{"formula": "Sn₄P₃", "sg": "R-3m", "xc": "DFT (r2SCAN)", "electronic contribution to the heat capacity [J/(mol K)]": 1.4}
{"formula": "CsCuTe₄", "sg": "P2₁2₁2₁", "xc": "r²SCAN+rVV10, quasi-harmonic to first order, at constant pressure, with the electrons' part, if any", "heat capacity at constant pressure at 300 K (r2SCAN) [J/(mol K)]": 150.0}
{"formula": "NiAlGe", "sg": "F-43m", "xc": "PBEsol+DMFT", "Sommerfeld coefficient γ [mJ/(mol K²)]": 2.406}
{"formula": "Sr₂Pd₃Zn₅", "sg": "Ibam", "xc": "DFT (r2SCAN)", "E above hull [meV atom⁻¹]": 39, "cohesion energy [eV per atom]": 2.82, "DOS at E_F [per eV per atom]": 0.42, "bare electronic specific heat coefficient γ [mJ/(mol K²)]": 9.9, "volumetric mass density [g/cm^3]": 6.86}
{"formula": "Sn₄As₂P", "sg": "I-42m", "xc": "r²SCAN+rVV10", "E above hull [meV atom⁻¹]": 90, "cohesion energy [eV per atom]": 3.35, "DOS at E_F [per eV per atom]": 0.53, "bare electronic specific heat coefficient γ [mJ/(mol K²)]": 8.68, "volumetric mass density [g/cm^3]": 5.64, "ΔE_f with SOC [eV per atom]": 0.019}
{"formula": "CoAl₂", "sg": "P4/mmm", "xc": "PBEsol+DMFT", "Sommerfeld coefficient γ [mJ/(mol K²)]": 4.362}
{"formula": "GeAs₂", "sg": "Pa-3", "xc": "DFT-PBEsol", "lowest ω_opt(Γ) (< 0 if imaginary) [1/cm]": 55.51, "mean coefficient of linear thermal expansion at T = 300 K [ppm/K]": 13.41, "Grüneisen coefficient at a temperature of 300 K": 1.425, "constant-pressure heat capacity at 300 K [J/(mol K)]": 73.59, "third-law entropy at 298.15 K [J/(mol K)]": 114.27}
{"formula": "Rb6CaF8", "sg": "Fm-3m", "xc": "r²SCAN, quasi-harmonic to first order, at constant pressure, with the electrons' part, if any", "heat capacity at constant pressure at 300 K (r2SCAN) [J/(mol K)]": 366}
{"formula": "Sc₄CoGa", "sg": "C2/c", "xc": "DFT (r2SCAN)", "E above hull [meV atom⁻¹]": 82, "cohesion energy [eV per atom]": 4.26, "DOS at E_F [per eV per atom]": 0.77, "bare electronic specific heat coefficient γ [mJ/(mol K²)]": 10.92, "volumetric mass density [g/cm^3]": 4.18}
{"formula": "Zr₂Ag₃Au₂", "sg": "Cmmm", "xc": "DFT (r2SCAN)", "E above hull [meV atom⁻¹]": 96, "cohesion energy [eV per atom]": 4.08, "DOS at E_F [per eV per atom]": 0.62, "bare electronic specific heat coefficient γ [mJ/(mol K²)]": 10.22, "volumetric mass density [g/cm^3]": 11.46, "ΔE_f with SOC [eV per atom]": -0.267}
{"formula": "PtNi₇", "sg": "Cmmm", "xc": "PBEsol+DMFT", "Sommerfeld coefficient γ [mJ/(mol K²)]": 122.00}
{"formula": "Sc₆CoZn₅", "sg": "Cmmm", "xc": "DFT (r2SCAN)", "E above hull [meV atom⁻¹]": 7, "cohesion energy [eV per atom]": 3.41, "DOS at E_F [per eV per atom]": 0.63, "bare electronic specific heat coefficient γ [mJ/(mol K²)]": 17.8, "volumetric mass density [g/cm^3]": 5.03}
{"formula": "NbCo₄Al₃", "sg": "I4/mmm", "case": "-2% (001) biaxial strain", "xc": "PBEsol+DMFT", "Sommerfeld coefficient γ [mJ/(mol K²)]": 27.552}
{"formula": "Ti2Pd3Cu", "sg": "P4mm", "xc": "DFT (r2SCAN)", "E above hull [meV atom⁻¹]": 0.0, "cohesion energy [eV per atom]": 4.83, "DOS at E_F [per eV per atom]": 0.36, "bare electronic specific heat coefficient γ [mJ/(mol K²)]": 5.16, "volumetric mass density [g/cm^3]": 8.99}
{"formula": "FrOs2O6", "sg": "Fd-3m", "xc": "DFT (r2SCAN)", "E above hull [meV atom⁻¹]": 0.0, "DOS at E_F [per eV per atom]": 0.27, "bare electronic specific heat coefficient γ [mJ/(mol K²)]": 5.76, "volumetric mass density [g/cm^3]": 8.81, "ΔE_f with SOC [eV per atom]": -1.353}
{"formula": "Na₄Ce₃MnS₈", "sg": "R-3m", "xc": "DFT (r2SCAN)", "E above hull [meV atom⁻¹]": 16, "cohesion energy [eV per atom]": 4.54, "DOS at E_F [per eV per atom]": 0.85, "bare electronic specific heat coefficient γ [mJ/(mol K²)]": 31.8, "volumetric mass density [g/cm^3]": 3.67}
{"formula": "TiZnAl", "sg": "Imma", "xc": "DFT (r2SCAN)", "E above hull [meV atom⁻¹]": 18, "cohesion energy [eV per atom]": 3.62, "DOS at E_F [per eV per atom]": 0.45, "bare electronic specific heat coefficient γ [mJ/(mol K²)]": 3.21, "volumetric mass density [g/cm^3]": 5.10}
{"formula": "LaGa₂", "sg": "P6/mmm", "xc": "DFT (r2SCAN)", "phonon entropy S_ph(50 K) [J/(mol K)]": 17.1, "phonon entropy S_ph(100 K) [J/(mol K)]": 48.3, "phonon entropy S_ph(200 K) [J/(mol K)]": 92.4, "phonon entropy S_ph(298 K) [J/(mol K)]": 120.6, "phonon entropy S_ph(600 K) [J/(mol K)]": 171.9, "phonon entropy S_ph(1000 K) [J/(mol K)]": 209.7}
{"formula": "Mg₄RhAg₂", "sg": "R-3m", "xc": "DFT (r2SCAN)", "E above hull [meV atom⁻¹]": 62, "cohesion energy [eV per atom]": 2.82, "DOS at E_F [per eV per atom]": 0.40, "bare electronic specific heat coefficient γ [mJ/(mol K²)]": 6.58, "volumetric mass density [g/cm^3]": 5.26}
{"formula": "Er₂SI₂", "sg": "R-3m", "xc": "r²SCAN+rVV10, harmonic, at constant volume", "harmonic heat capacity at 298 K by r2SCAN [J/(mol K)]": 118.5}
{"formula": "V₆Mo₃Mn", "sg": "P2₁/m", "xc": "DFT (r2SCAN)", "E above hull [meV atom⁻¹]": 35, "cohesion energy [eV per atom]": 4.92, "DOS at E_F [per eV per atom]": 0.81, "bare electronic specific heat coefficient γ [mJ/(mol K²)]": 19.0, "volumetric mass density [g/cm^3]": 7.79}
{"formula": "AuNi3Sn3", "sg": "Cm", "xc": "PBEsol+DMFT", "Sommerfeld coefficient γ [mJ/(mol K²)]": 8.512}
{"formula": "CdAs₂", "sg": "Pna2₁", "xc": "r²SCAN+rVV10", "heat capacity C_v at 50 K [J/(mol K)]": 28.2, "heat capacity C_v at 100 K [J/(mol K)]": 50.7, "heat capacity C_v at 200 K [J/(mol K)]": 66.6, "heat capacity C_v at 298 K [J/(mol K)]": 70.8, "heat capacity C_v at 600 K [J/(mol K)]": 73.8, "heat capacity C_v at 1000 K [J/(mol K)]": 74.4}
{"formula": "YHf₄Mn₅", "sg": "P4/mmm", "xc": "PBEsol+DMFT", "Sommerfeld coefficient γ [mJ/(mol K²)]": 91.75}